Calculated properties

Within CHGNet 0.3.0 (machine-learned potential), fcc titanium is found to have a unit cell volume of 69.75 Å³ and a number of atoms in the cell of 4.
Within rev-vdW-DF2, tetragonal HfZrCu$_{2}$ (P4mm, No. 99) is found to have a unit cell volume of 68.70 Å³ and a number of formula units Z of 1.
tetragonal CrAg$_{3}$ (I4/mmm, No. 139) was studied in r2SCAN+rVV10, where its unit cell volume equals 133.5 Å³ and its number of atoms in the cell equals 8.
Within DFT-PBEsol, cubic Cu$_{7}$Ge (Fm-3m, No. 225) is found to have a unit cell volume (Z = 4) of 375.4 Å³.
Within DFT-r2SCAN, TiRu2FeC (C2/m) is found to have a unit cell volume (10 atoms) of 120.1 Å³.
CsScTe2 (C2/c) was studied in DFT-r2SCAN, where its unit cell volume equals 741.8 Å³ and its number of formula units Z equals 4.
Sn(NH3)2Br2 (Fmm2) was studied in r2SCAN+rVV10, where its unit cell volume (44 atoms) equals 642.4 Å³ and its volume per atom equals 14.60 Å³.
Within PET-OMat-S (machine-learned potential), Ti2B (R-3m) is found to have a unit cell volume (hexagonal axes, 9 atoms) of 128.7 Å³ and a volume per atom of 14.29 Å³.
Ba2YAsO6 (Fm-3m) was studied in DFT-PBEsol, where its unit cell volume equals 542.8 Å³ and its number of formula units Z equals 4.
Within DFT-r2SCAN, rhombohedral Sc$_{2}$Al$_{2}$GaN$_{5}$ (R-3m, No. 166) is found to have a unit cell volume (hexagonal axes) of 291.9 Å³ and a number of formula units Z of 3.
Within PET-OMAD-S (machine-learned potential), cubic Mg$_{2}$AuAg (Fm-3m, No. 225) is found to have a unit cell volume of 277.8 Å³ and a number of atoms in the cell of 16.
Within DFT-r2SCAN, cubic Li$_{8}$Te$_{3}$O (Pm-3m, No. 221) is found to have a unit cell volume of 223.9 Å³ and a number of formula units Z of 1.
Within r2SCAN-L, MgScCu3Ag (R3m) is found to have a unit cell volume (hexagonal axes, Z = 3) of 282.8 Å³.
Within DFT (LDA), hexagonal Ti$_{4}$CuInC$_{2}$ (P-6m2, No. 187) is found to have a unit cell volume of 106.3 Å³, a number of atoms in the cell of 8 and a volume per atom of 13.28 Å³.
AuBiS (P1) was studied in r2SCAN+D3(BJ)-ATM, where its unit cell volume (6 atoms) equals 161.3 Å³.
orthorhombic BaO$_{3}$ (Aea2, No. 41) was studied in DFT (LDA), where its unit cell volume equals 251.3 Å³, its number of atoms in the cell equals 16 and its volume per atom equals 15.71 Å³.
Within DFT-r2SCAN, trigonal BaLaNpO$_{6}$ (P-31c, No. 163) is found to have a unit cell volume of 331.4 Å³ and a number of formula units Z of 2.
Within r2SCAN+rVV10, monoclinic pentavanadium octasulfide (C2/m, No. 12) is found to have a unit cell volume (Z = 2) of 444.1 Å³ and a volume per atom of 17.08 Å³.
Within HSE12, tetragonal ScZr$_{2}$Al (P4/mmm, No. 123) is found to have a unit cell volume (Z = 1) of 84.07 Å³.
hexagonal ScNbN$_{2}$Br$_{2}$ (P-6m2, No. 187) was studied in MACE-MPA-0 (machine-learned potential), where its unit cell volume (Z = 1) equals 112.7 Å³ and its volume per atom equals 18.78 Å³.
rhombohedral CrVO$_{2}$ (R-3m, No. 166) was studied in DFT-r2SCAN, where its unit cell volume (hexagonal axes) equals 137.4 Å³ and its number of atoms in the cell equals 12.
low quartz (silica) was studied in BKS (force field), where its unit cell volume (9 atoms) equals 114.5 Å³.
Within r2SCAN+rVV10, tetragonal HfRhCu$_{2}$ (I4/mmm, No. 139) is found to have a unit cell volume (Z = 2) of 112.5 Å³ and a volume per atom of 14.06 Å³.
PtSiGe (Pmn21) was studied in PET-OMat-S (machine-learned potential), where its unit cell volume (Z = 2) equals 103.6 Å³.
cubic FrCsKLaI$_{6}$ (F-43m, No. 216) was studied in PET-MAD-S 1.6+D3(BJ) (machine-learned potential), where its unit cell volume equals 2127 Å³ and its number of formula units Z equals 4.
Within DFT-r2SCAN, tetragonal PbGa$_{2}$ (I4/mmm, No. 139) is found to have a unit cell volume (6 atoms) of 137.4 Å³ and a volume per atom of 22.90 Å³.
Within rigid-ion Morse (force field), B-type scandium oxide is found to have a unit cell volume of 347.5 Å³, a number of formula units Z of 6 and a volume per atom of 11.58 Å³.
Within DFT-r2SCAN, trigonal Ti$_{2}$Nb$_{4}$C$_{3}$ (P-3m1, No. 164) is found to have a unit cell volume of 125.6 Å³ and a number of formula units Z of 1.
Within PW91, orthorhombic CaPbTi$_{2}$O$_{5}$S (Amm2, No. 38) is found to have a unit cell volume (Z = 2) of 302.7 Å³.
α′-CoFe was studied in DFT-PBE, where its unit cell volume equals 23.28 Å³, its number of atoms in the cell equals 2 and its volume per atom equals 11.64 Å³.
Within PET-OMat-S (machine-learned potential), BaBiSeS (R3m) is found to have a unit cell volume (hexagonal axes) of 375.5 Å³ and a number of formula units Z of 3.
Cu3Ag3Al2 (P-62m) was studied in DFT-r2SCAN, where its unit cell volume equals 116.3 Å³ and its number of formula units Z equals 1.